Formula	Symmetry	Theory	Result
Mn2NiPd9	P4/mmm	DFT (r2SCAN)	cohesive energy of the solid 4.23 eV per atom; density ρ 10.69 g/cm³
Na2CaNpO4	P2/m	DFT (r2SCAN)	cohesive energy of the solid 5.29 eV per atom; density ρ 5.68 g/cm³; ΔEf with SOC -2.796 eV per atom
Pu3B2N4	Immm	DFT (r2SCAN)	cohesive energy of the solid 6.00 eV per atom; density ρ 11.97 g/cm³; ΔEf with SOC -1.415 eV per atom
tetragonal Sr4Mg	No. 87	DFT (r2SCAN)	cohesive energy of the solid 1.77 eV per atom; density ρ 2.54 g/cm³
trigonal Nb3SI3Br4	No. 156	r²SCAN+rVV10	cohesive energy of the solid 4.07 eV per atom; density ρ 5.47 g/cm³; ΔEf with SOC -1.000 eV per atom